Simulation summary

CaNiSnO(PO4)2 (space group Pnma) by r²SCAN+U → ⟨V_Bader⟩(Ca) 12.7 Å3, ⟨V_Bader⟩(Ni) 9.2 Å3, ⟨V_Bader⟩(Sn) 10.1 Å3, ⟨V_Bader⟩(P) 2.8 Å3, ⟨V_Bader⟩(O) 15.4 Å3
In2Zn2O5 (space group P-3m1), on the lattice of Sc2Zn2O5 by AM05 → direction-averaged hole mass mh (harmonic mean) 1.574 m_0
SrK2SiS3Se (space group P1) by HSE06 hybrid DFT → frequency of the lowest Γ-point optical mode (negative values denote imaginary frequencies) 65.40 cm-1
Ta-Nb-Ru compound Ta4NbRu (space group Cmmm) by r2SCAN meta-GGA → elastic constant C11 327 GPa, elastic constant C12 155 GPa, elastic constant C13 187 GPa, elastic constant C22 353 GPa, elastic constant C23 153 GPa, elastic constant C33 340 GPa
β-CaSiO3 (space group P-1), O-site vacancy (V_O), 2i Wyckoff site with reduced coordinates (0.24, 0.63, 0.52) by r²SCAN with HSE06 band edges → unpaired-spin count for q = +2 0.00, unpaired-spin count for q = 0 0.00, unpaired-spin count for q = -1 1
YSe on β-Ga2O3(001) by r²SCAN with HSE06 band edges (remark: this method failed its lab check) → electron Schottky barrier 0.45 eV, hole Schottky barrier 3.74 eV
KTl(SeH)2 (space group I4/m) by r2SCAN meta-GGA → convex hull distance ΔE_hull 12 meV per atom, atomisation energy per atom 2.64 eV/atom, density 4.79 g/cm3, formation energy with SOC -0.503 eV/atom
V-Fe-Rh compound V2FeRh3 (space group Cmmm) by r2SCAN meta-GGA → density of states at the Fermi level 0.60 per eV per atom
half-Heusler NbCoGe by r2SCAN meta-GGA (remark: doubtful) → direction-averaged hole mass mh (harmonic mean) 0.586 m_0
Cu2CdSiTeSe3 (space group Cm), N incorporated on the Te sublattice (N_Te) by HSE06 hybrid DFT → (0/−) level relative to the valence band maximum 0.06 eV, (0/−) level's depth below the conduction band minimum 1.32 eV
monoclinic HfO2 (space group P21/c), Ca on Hf's site next to N on O's site by HSE06 hybrid DFT → pairing energy for EF at midgap (energy released on pairing) -0.79 eV, pairing energy for EF at the CBM (energy released on pairing) -0.79 eV
Ir2InGa (space group P4/mmm) by optB86b-vdW (remark: doubtful) → mean carrier speed at the Fermi energy 7.769 10⁵ m/s